Computed values

SrSc2(SeO3)4 (P-1, #2), nitrogen-for-oxygen substitution, site 2i at 0.28 0.02 0.68, in the growth that favours it most by r2SCAN with HSE06 band edges → energy of formation for net charge +3 with the electron chemical potential at the VBM -0.10 eV, energy of formation for net charge +2 with the electron chemical potential at the VBM 1.17 eV, energy of formation for net charge 0 with the electron chemical potential at the VBM 4.48 eV, energy of formation for net charge -1 with the electron chemical potential at the VBM 6.30 eV
NaPa(AsO4)2 (I-4m2, #119) by r2SCAN meta-GGA → main component Vzz of the EFG tensor at Na 0.89 ×10²¹ V/m², asymmetry parameter of the electric field gradient at Na 0.00, magnitude of CQ(Na) 2.24 MHz, frequency of the uppermost Na NQR line 1.12 MHz, main component Vzz of the EFG tensor at Pa -22.3 ×10²¹ V/m², asymmetry parameter of the electric field gradient at Pa 0.00
RbAgCdSe2 (rubidium silver cadmium selenide) (Cmme, #67) by r2SCAN+rVV10 → m*h,b 0.41 m₀, mh* along a 1.3 m₀, hole effective mass along c 2.2 m₀
C9H15BN8 (P-1, #2) by r2SCAN+rVV10 → number of 2p electrons per nitrogen atom in filled states 3.4, N 2p-band center vs. VBM (occupied states) -3.93 eV
Zr2Ni2Pd (P4/mbm) by r2SCAN meta-GGA → mean Bader atomic volume of zirconium 13.5 Å3, mean Bader atomic volume of nickel 15.8 Å3, mean Bader atomic volume of palladium 20.9 Å3
full-Heusler FeCo2Ga, +1.5% uniaxial strain along [111], other dimensions held by HSE06 hybrid DFT → softest optical mode frequency at q = 0 (negative if unstable) 193.5 cm^-1
La6Au2PN (P21/c, #14) by r2SCAN+rVV10 → plasma frequency ωp 1.78 eV, vF,rms 2.22 ×10⁵ m/s, figure of merit ρ0λ 36.7 ×10⁻¹⁶ Ω m², smallest principal plasma frequency 1.70 eV, largest principal value of ωp 1.86 eV, product of resistivity and electron mean free path along the most favourable axis 34.0 ×10⁻¹⁶ Ω m²
Ga2TiO2 (gallium titanium oxide) (P2/m, #10) by r2SCAN meta-GGA → density 4.81 g/cm³, formation energy ΔEcp relative to the most competing phases 80 meV/atom, cohesive energy (E_coh) 5.12 eV/atom, DOS(EF) 0.23 per eV per atom
amorphous Nb58Zr42 oxide by r2SCAN meta-GGA (remark: a learned potential made the glass) → static dielectric constant ε0 21.356
SrWO4 (strontium tungsten oxide) (P4/nbm, #125), electrons in the conduction band by r2SCAN+SOC → thermoelectric power (TEP) at 900 K with doping of 1e+18 per cubic centimetre -714 uV/K, thermoelectric power (TEP) at 900 K with doping of 1e+19 per cubic centimetre -516 uV/K, thermoelectric power (TEP) at 900 K with doping of 1e+20 per cubic centimetre -321 uV/K, thermoelectric power (TEP) at 900 K with doping of 1e+21 per cubic centimetre -155 uV/K
LaIrPd (Imma) by PBEsol+DMFT → largest screened d-shell local moment in the paramagnetic phase 0.020 μ_B, largest instantaneous d-shell magnetic moment 0.784 μ_B, mass enhancement m*/m 1.011
Y3Ni4Ga4 (I-43m) by r2SCAN meta-GGA → main component Vzz of the EFG tensor at Y -12.4 ×10²¹ V/m², asymmetry parameter of the electric field gradient at Y 0.00, main component Vzz of the EFG tensor at Ni -1.04 ×10²¹ V/m², asymmetry parameter of the electric field gradient at Ni 0.00, magnitude of CQ(Ni) 4.08 MHz, frequency of the uppermost Ni NQR line 2.04 MHz
MnGa (001) (P4/mmm) grown on SrSnO3 (010) (Pnma) by r2SCAN+rVV10 → shortest interatomic distance across the interface 1.88 Å
Cs2RbYF6 (Fm-3m), electrons by HSE06+SOC → (S²σ/τ)_max at T = 300 K 2.9 ×10¹⁰ W/(m K² s), (S²σ/τ)_max at T = 600 K 8.0 ×10¹⁰ W/(m K² s), (S²σ/τ)_max at T = 900 K 14 ×10¹⁰ W/(m K² s)
C17H15BrO3S (P-1) by r2SCAN+rVV10 → ΔE_hull 208 meV/atom, cohesive energy (E_coh) 5.00 eV/atom, density 1.72 g/cm³
BaAg4Si2 (barium silver silicide) (Cmmm, #65) by r2SCAN meta-GGA → unscreened Drude plasma frequency ħω_p 5.32 eV, lowest of the three principal unscreened plasma energies 4.66 eV, lowest-energy plasmon 9.80 eV, plasmonic figure of merit −ε′/ε″ at 633 nm 0.11, solar absorptivity of the opaque material 42 %, visible light transmission (VLT) through a 10 nm film 36 %